Within DFT (PBEsol), orthorhombic Al3Ru4Nb [Cmmm, no. 65] (+1.6% biaxial strain in the (100) plane, other dimensions held) is found to have a density of states within about 0.2 eV of the Fermi level of 0.501 states/eV per atom, an energy relative to the unstrained cell of 11.50 meV/atom and a mean in-plane stress, positive in tension of 8.008 GPa.
tetragonal CrK2I4 [I4/mmm, no. 139] was studied in r²SCAN+U+rVV10, where its electrons per atom (filled shells, K 3p) equals 6.0, its band centre from the Fermi level (filled shells, K 3p) equals -14.63 eV, its electrons per atom (filled shells, Cr 3d) equals 4.8, its band centre from the Fermi level (filled shells, Cr 3d) equals -2.53 eV, its electrons per atom (filled shells, I 5p) equals 5.6 and its band centre from the Fermi level (filled shells, I 5p) equals -2.88 eV.
tetragonal Bi3S3Se2 [I4/mmm, no. 139] was studied in rVV10, where its calculated band gap equals 0.0 eV.
Electrons in K4I2O9 [P63/mmc] was studied in HSE06 with spin–orbit coupling, where its Seebeck coefficient at 900 K (doping 1e+18 per cm³) equals -579 μV/K, its Seebeck coefficient at 900 K (doping 1e+19 per cm³) equals -382 μV/K, its Seebeck coefficient at 900 K (doping 1e+20 per cm³) equals -192 μV/K and its Seebeck coefficient at 900 K (doping 1e+21 per cm³) equals -51 μV/K.
Within r²SCAN with spin–orbit coupling, holes in petedunnite (CaZnSi2O6) [C2/c] is found to have a Seebeck coefficient at 600 K (doping 1e+18 per cm³) of 800 μV/K, a Seebeck coefficient at 600 K (doping 1e+19 per cm³) of 602 μV/K, a Seebeck coefficient at 600 K (doping 1e+20 per cm³) of 404 μV/K and a Seebeck coefficient at 600 K (doping 1e+21 per cm³) of 213 μV/K.
cadmium sulfide (10-10) contacted by Pt5Ga3 was studied in DFT (r2SCAN), where its interface energy equals 0.76 J/m².
Ba2Ni2Si [R-3m] was studied in r²SCAN+rVV10, where its absorption of a small sphere in water (400 to 700 nm) equals 24 μm²/μm³ and its absorption of a small sphere in water (700 to 1350 nm) equals 8.2 μm²/μm³.
Within hybrid DFT (HSE06), CuPdBr4 [C2/m] is found to have a sizes of the largest moments within atomic spheres (Cu) of 0.55 μB and a sizes of the largest moments within atomic spheres (Br) of 0.15 μB.
CuScSnSe3 [Pnma] was studied in DFT (r2SCAN), where its electron mass (along b) equals 0.74 m_e, its electron mass (along a) equals 1.1 m_e and its electron mass (along c) equals 1.3 m_e.
monoclinic TiPbP2O8 [C2/m, no. 12] was studied in hybrid DFT (HSE06), where its calculated band gap equals 4.2 eV.
Within DFT (r2SCAN), monoclinic Sr2YNbO6 (strontium yttrium niobate) [P21/c, no. 14] (at 300 K) is found to have a median free path (heat carriers) of 22 nm, a median speed (heat carriers) of 3.0 km/s and a median lifetime (heat carriers) of 6.2 ps.
Within DFT (r2SCAN), orthorhombic In5Te [Cmmm, no. 65] is found to have a mean Bader basin volume (In) of 27.0 Å³ and a mean Bader basin volume (Te) of 35.3 Å³.